DFT results

Calculations on ferroelectric LiNbO3 (R3c) with r2SCAN yield a formation energy of -2.80 eV per atom. When it is measured, the formation enthalpy is -1365.2 kJ/mol (hexagonal, 298 K).

With r2SCAN, we obtain for 2H delafossite YCuO2 a thermal expansion at 300 K (a) of 3.6 ppm/K, a thermal expansion at 300 K (b) of 3.6 ppm/K and a thermal expansion at 300 K (c) of 0.3 ppm/K.

Calculations on NiAs-type CoSe (P63/mmc) with HSE06 yield a calculated band gap of 0.00 eV.

Calculations on Ga4As3Sb (P-4m2) with PBEsol yield a bulk modulus of 64 GPa.

With r2SCAN+rVV10 with HSE06 band edges, we obtain for Pnma Cr3C2(001) on F-43m InSb(110) (remark: this method failed a lab check: a barrier's change between two metals on one substrate) an electron barrier of -0.34 eV and a hole barrier of 0.43 eV.

Calculations on Cd3Hg2Se2Te3 (Cm) (+0.8% biaxial strain parallel to (001)) with r2SCAN yield a lattice constant a of 7.914 Å, a lattice constant b of 4.569 Å, a lattice constant c of 18.52 Å, a density of 6.409 g/cm³, a mean distance to the nearest neighbour of 2.750 Å and a shortest distance from Cd to its first shell of neighbours of 2.657 Å.

With r2SCAN, we obtain for RhPdCu (P4/nmm) a bulk modulus of 201 GPa.

With r2SCAN, we obtain for Zr2Si (I4/mcm) a plasma frequency of 3.46 eV, a rms Fermi velocity of 4.52 ×10⁵ m/s, a resistivity times mean free path of 19.9 ×10⁻¹⁶ Ω m², a lowest plasma frequency of 2.77 eV, a highest plasma frequency of 4.53 eV and a resistivity times mean free path along best axis of 12.3 ×10⁻¹⁶ Ω m².